Formula; Space group; System; Method; Remark; Result
Sc2O3; -; interstitial nickel (Ni_i) diffusion, bixbyite, net charge 0; r2SCAN; this method missed its lab check; migration barrier (in all three dimensions) 0.81 eV
VCrBC; Cmcm; -; r2SCAN; -; "density 6.05 g/cm³; energy above competing phases -6 meV/atom; cohesive energy 6.02 eV/atom; states at Fermi level 0.47 per eV per atom"
CaMnOS; Cmc2_1; -; r²SCAN shifted to the HSE06 gap; -; "refractive index at 589 nm (along a) 2.27; refractive index at 589 nm (along b) 2.16; refractive index at 589 nm (along c) 2.14"
SrMg2Cd4; I4/mmm; -; r2SCAN; -; "mean Bader charge (Sr) 1.33 e; mean Bader charge (Mg) 1.41 e; mean Bader charge (Cd) -1.04 e"
Er2MgSe4; Fd-3m; Er on Mg's site; HSE06; 4f levels left out; "transition level above valence band (+1/0) 2.15 eV; transition level below conduction band (+1/0) 0.03 eV"
PtAl; C2/m; -; r2SCAN; -; mean interband ε2 from 800 to 2500 nm 17
Cr2MoMnO8; Cm; -; HSE06; doubtful; calculated band gap 0.4 eV
KAuI2; P63/mmc; -; r²SCAN0; -; calculated smallest direct gap 5.065 eV
LaGa4Am3O12; Pm; -; r2SCAN; -; "sizes of spin moments (with spin-orbit coupling, Am) 5.29 μB; net spin moment (with spin-orbit coupling) 17.50 μB per formula unit"
TiVO3; R-3; (0001) face, outermost layer V, subsurface 3 O; r²SCAN+U; -; tensile surface stress averaged over directions -1.2 N/m
34.8Al2O3-58.2SiO2-7.1Sc2O3 glass (mol%); -; -; r2SCAN; a learned potential made the glass; formation energy -3.060 eV/atom
NaSr3TaO6; R-3c; -; r2SCAN; -; "vibrational free energy (50 K) 53 meV/atom; vibrational free energy (100 K) 51 meV/atom; vibrational free energy (200 K) 39 meV/atom; vibrational free energy (298 K) 18 meV/atom; vibrational free energy (600 K) -84 meV/atom; vibrational free energy (1000 K) -276 meV/atom"
BaAg2GeSeS3; P1; -; r²SCAN+rVV10; -; "mean on site force constant (Ag) 52 N/m; mean on site force constant (Ba) 63 N/m; mean on site force constant (Ge) 250 N/m; mean on site force constant (Se) 118 N/m; mean on site force constant (S) 121 N/m"
Sc2Pd5Zn; Pbam; -; r2SCAN; -; "interband ε2 (0.5 eV) 29; interband ε2 (0.75 eV) 22; interband ε2 (1 eV) 29; interband ε2 (1.25 eV) 33; interband ε2 (1.5 eV) 33; interband ε2 (2 eV) 32"
BiSc3O6; R-3; -; r2SCAN; -; "density 5.52 g/cm³; energy above competing phases 182 meV/atom; cohesive energy 6.17 eV/atom"
YNiPtGa; P63mc; -; r2SCAN; -; volume 18 Å³ per atom
SrCaSb; I4/mmm; at 2 GPa; LDA+SOC; -; lowest optical phonon at the zone centre (negative if imaginary) 65.99 cm⁻¹
Hf4Ru2In5; P2/m; -; r2SCAN; -; "nearest neighbours (Hf–Ru) 2.63 Å; nearest neighbours (Ru–In) 2.83 Å; nearest neighbours (In–In) 3.00 Å"
Rb2BaCdP2; Pmc2_1; -; r²SCAN+rVV10; -; "electron density of states mass 0.19 m_e; effective density of conduction states at 300 K 2.1e+18 per cm³; distance to the next conduction band 1.18 eV; hole mass 0.68 m_e; hole density of states mass 1.1 m_e; effective density of valence states at 300 K 2.7e+19 per cm³"
CuZn2; Cmcm; -; r2SCAN; -; "interband ε2 (0.5 eV) 46; interband ε2 (0.75 eV) 14; interband ε2 (1 eV) 7.8; interband ε2 (1.25 eV) 4.6; interband ε2 (1.5 eV) 4.7; interband ε2 (2 eV) 6.2"
ZnGeO3; C2/c; -; r2SCAN; -; "electron density of states mass 0.30 m_e; effective density of conduction states at 300 K 4.1e+18 per cm³; distance to the next conduction band 2.88 eV; hole mass 2.6 m_e; hole density of states mass 3.9 m_e; effective density of valence states at 300 K 1.9e+20 per cm³"
Sc4BS3; I4/mmm; (100) face; r2SCAN; -; surface energy 0.8 J/m²
HfZrC2; P4/mmm; -; r2SCAN; -; "mean Bader basin volume (Hf) 11.3 Å³; mean Bader basin volume (Zr) 11.3 Å³; mean Bader basin volume (C) 14.3 Å³"
Zn4TeSe3; Pmm2; -; r²SCAN+rVV10; -; "density 5.47 g/cm³; energy above competing phases 15 meV/atom; cohesive energy 2.91 eV/atom"
Ba3Ir(CN)3; P63/m; (0001) surface, ending in Ba3Ir(CN)3 over Ba3Ir(CN)3, from the bulk band edges; HSE06; -; surface ionization energy 2.4 eV
Cd2Ge2AsP3; C2; temperature: 300; Boltzmann equation in PET-MAD, on a structure that the potential relaxed and DFT didn't; -; "mean lattice thermal conductivity at 300 K by the Boltzmann equation in a learned potential 10.24 W/(m K); lattice thermal conductivity in its best direction at 300 K by the Boltzmann equation in a learned potential 10.76 W/(m K); lattice thermal conductivity in its worst direction at 300 K by the Boltzmann equation in a learned potential 9.87 W/(m K); ratio of the best direction's lattice thermal conductivity to the worst's at 300 K by the Boltzmann equation in a learned potential 1.09; mean lattice thermal conductivity with one isotope of each element at 300 K by the Boltzmann equation in a learned potential 10.49 W/(m K); mean width of the phonons, as a share of their frequency, at 300 K by the Boltzmann equation in a learned potential 0.92 %"
KSrCu2Te4; I4mm; (102) face; r²SCAN+rVV10; -; surface energy 0.5 J/m²
HgPb2I4; C2/m; -; HSE06; -; calculated band gap 2.9 eV
Rb3K3Te4S2; P-62m; -; r²SCAN+rVV10; -; formation energy -1.0 eV per atom
AgMg2WO6; P1; at 600 kelvin; r2SCAN; -; "cubic forces at classical thermal displacements percent of harmonic 24; four phonon percent of heat carrying phonons scattering 15; tunnelling percent of conductivity 28"
HfFeNiAl; F-43m; -; r2SCAN; -; magnetic moment 0.0 μB per atom
La3Rh9B2Ge; P-3m1; neutral B_i, 30-atom simulation cell; mBEEF; -; density of states within about 0.4 eV of the Fermi level 0.365 states/eV per atom